Calculated properties

Rb2MnTiS4 (Fddd); r²SCAN + spin-orbit coupling; magnetocrystalline anisotropy energy per unit volume: 0.0035 MJ/m³; E_MAE: 0.0050 meV per magnetic atom
YNbFe10 (Pmmm); r²SCAN + spin-orbit coupling; magnetocrystalline anisotropy energy per unit volume: 0.036 MJ/m³; E_MAE: 0.0038 meV per magnetic atom; μ₀H_K: 0.057 T; magnetic hardness parameter: 0.13; theoretical maximum energy product: 70 kJ/m³; magnetic polarization J (spin only): 1.59 T
VFe2Ir (P4/mmm); r²SCAN + spin-orbit coupling; magnetocrystalline anisotropy energy per unit volume: -5.75 MJ/m³; E_MAE: -0.61 meV per magnetic atom; magnetic polarization J (spin only): 0.85 T
MnAu2(CN)8·8H2O (P-1); r²SCAN + spin-orbit coupling; magnetocrystalline anisotropy energy per unit volume: 0.0043 MJ/m³; E_MAE: 0.014 meV per magnetic atom; magnetic polarization J (spin only): 0.11 T
Ti3NbFe8 (R3m); r²SCAN + spin-orbit coupling; magnetocrystalline anisotropy energy per unit volume: 0.16 MJ/m³; E_MAE: 0.020 meV per magnetic atom; μ₀H_K: 0.40 T; magnetic hardness parameter: 0.44; theoretical maximum energy product: 197 kJ/m³; magnetic polarization J (spin only): 1.02 T
VPd6Sn (P4/mmm); r²SCAN + spin-orbit coupling; magnetocrystalline anisotropy energy per unit volume: -0.18 MJ/m³; E_MAE: -0.14 meV per magnetic atom
Fe4Pd5 (P6_3/mcm); r²SCAN + spin-orbit coupling; magnetocrystalline anisotropy energy per unit volume: -0.24 MJ/m³; E_MAE: -0.047 meV per magnetic atom; magnetic polarization J (spin only): 1.32 T
Ta2Co3Au2 (R-3m); r²SCAN + spin-orbit coupling; magnetocrystalline anisotropy energy per unit volume: 4.42 MJ/m³; E_MAE: 0.97 meV per magnetic atom; magnetic polarization J (spin only): 0.20 T
CuCd2F8 (C2/m); r²SCAN + spin-orbit coupling; magnetocrystalline anisotropy energy per unit volume: 0.041 MJ/m³; E_MAE: 0.035 meV per magnetic atom
Mn2RhSi (F-43m); r²SCAN + spin-orbit coupling; magnetocrystalline anisotropy energy per unit volume: 1.28 MJ/m³; E_MAE: 0.21 meV per magnetic atom
TaFe4B2 (Cmmm); r²SCAN + spin-orbit coupling; magnetocrystalline anisotropy energy per unit volume: 0.39 MJ/m³; E_MAE: 0.045 meV per magnetic atom; μ₀H_K: 0.67 T; magnetic hardness parameter: 0.47; theoretical maximum energy product: 433 kJ/m³; magnetic polarization J (spin only): 1.48 T
SrCoWO6 (C2); r²SCAN + spin-orbit coupling; magnetocrystalline anisotropy energy per unit volume: 0.25 MJ/m³; E_MAE: 0.18 meV per magnetic atom
CoRh2Pt8 (C2/m); r²SCAN + spin-orbit coupling; magnetocrystalline anisotropy energy per unit volume: 1.61 MJ/m³; E_MAE: 1.6 meV per magnetic atom; μ₀H_K: 8.6 T; magnetic hardness parameter: 3.03; theoretical maximum energy product: 44 kJ/m³; magnetic polarization J (spin only): 0.47 T
Ti5Co4In (P4/mmm); r²SCAN + spin-orbit coupling; magnetocrystalline anisotropy energy per unit volume: -0.24 MJ/m³; E_MAE: -0.054 meV per magnetic atom; magnetic polarization J (spin only): 0.32 T
TiVIr2 (Cmcm); r²SCAN + spin-orbit coupling; magnetocrystalline anisotropy energy per unit volume: 0.44 MJ/m³; E_MAE: 0.16 meV per magnetic atom
CrPd6Sb (P4/mmm); r²SCAN + spin-orbit coupling; magnetocrystalline anisotropy energy per unit volume: 0.13 MJ/m³